Calculated properties

Task: estimate the r2SCAN meta-GGA result for Zn₁₂As₇Te₂ (No. 12).
Answer: calculated bandgap 0.00 eV